Calculated properties

GGA-PBEsol predicts that Mn substituting for Sc in YSc2Pt9 (P4/mmm) (1 in 4) has a density of states within about 0.4 eV of the Fermi level of 0.692 states/eV per atom, a spin polarisation near the Fermi level of 10.55 %, a net spin moment of the cell of 4.134 μB and a largest spin moment on one atom of 3.862 μB. Boltzmann equation in PET-MAD, on a structure that the potential relaxed and DFT didn't predicts that Rb₂Si₄O₉ (P1̄) (temperature: 300) has a share of the lattice thermal conductivity that is tunnelling between modes at 300 K by the Boltzmann equation in a learned potential of 53.10 %, a share of the heat-carrying phonons' scattering that is by four-phonon collisions at 300 K by the Boltzmann equation in a learned potential of 19.4 %, a free path beyond which half of the heat is carried at 300 K by the Boltzmann equation in a learned potential of 1.1 nm, a lattice thermal conductivity along a at 300 K by the Boltzmann equation in a learned potential of 0.95 W/(m K), a lattice thermal conductivity along b at 300 K by the Boltzmann equation in a learned potential of 1.00 W/(m K) and a lattice thermal conductivity along c at 300 K by the Boltzmann equation in a learned potential of 0.46 W/(m K). r²SCAN shifted to the HSE06 gap gives Zn₃AcN₃ (P6₃/m) a calculated onset above band gap of 0.05 eV, an onset of direct absorption at 10 per μm of 3.40 eV, a direct absorption at 589 nm of 2.0 per μm and an efficiency of an ideal solar cell 0.5 μm thick by direct absorption of 26.7 %. r²SCAN+rVV10 predicts that TlSc₃O (Pm3̄m) has a volume of 17.3 Å³/atom. r²SCAN+rVV10 with HSE06 band edges predicts that Au vacancy in SrAu2SnSe4 (I222) (in the growth that favours it most) has a formation energy with Fermi level at valence band top (charge 0) of 0.43 eV and a formation energy with Fermi level at valence band top (charge -1) of 0.47 eV. r²SCAN predicts that Ti₃Ba₄O₁₀ (Fmm2) has an energy above hull of 3 meV/atom, a cohesive energy of 6.33 eV/atom and a density of 5.95 g/cm³. r²SCAN predicts that a (101) slab of Fe₂MnGe₂ (Pmma) (terminated by a half-occupied layer of Ge over MnFe) has a work function of 4.26 eV. DFT-LDA predicts that Si₅H₁₀N₂Te₂ (C2/c) (at 6 GPa) has a calculated band gap of 1.72 eV. r²SCAN predicts that the (20-1) surface of MnVTe3 (P21/m) has a surface energy of 0.32 J/m2. r²SCAN predicts that a (101̄0) slab of Al₃NiY₁₀ (P6₃/mmc) (terminated by a half-occupied layer of Y over Y) has an outer atoms move out from slab middle (Y) of -0.01 Å. PET-OMat-S (machine-learned potential) predicts that ordered Ga₀.₅Al₀.₅Sb₀.₆₂₅As₀.₃₇₅ (P3m1) has a shear modulus (Hill average) of 30.49 GPa, a Young's modulus (Hill average) of 76.25 GPa, an elastic constant C11 of 94.58 GPa, an elastic constant C12 of 34.27 GPa, an elastic constant C13 of 22.03 GPa and an elastic constant C33 of 112.3 GPa. r²SCAN gives Ca₃MgC₄O₁₂ (P2₁) a formation energy of -2.35 eV/atom. r²SCAN gives AuAg (I4₁/amd) a states at the Fermi level per eV per atom of its element (Ag 4d) of 0.046 and a states at the Fermi level per eV per atom of its element (Au 5d) of 0.067. r²SCAN gives Hf2GaAl5 (Pbam) a mean Bader basin volume (Hf) of 16.6 Å³, a mean Bader basin volume (Ga) of 19.8 Å³ and a mean Bader basin volume (Al) of 16.1 Å³. r²SCAN + spin-orbit coupling predicts that NO3Br (P212121) has a valence spin splitting of 6 meV, a valence spin splitting coefficient α of 0.13 eV Å and a conduction spin splitting of 1 meV. r²SCAN predicts that Zr₃HfN (Pm3̄m) has a field gradient Vzz (Hf) of 0.00 ×10²¹ V/m², a field gradient Vzz (Zr) of -13.3 ×10²¹ V/m², a field gradient's asymmetry (Zr) of 0.00, a quadrupole coupling size (Zr) of 56.8 MHz, a highest NQR line (Zr) of 17.0 MHz and a field gradient Vzz (N) of 0.00 ×10²¹ V/m².